Calculated properties

Q: What does SCAN give for Ba2SeTe (#59)?
A: The unit-cell volume is 321.1 Å³ and the number of atoms in the cell is 8.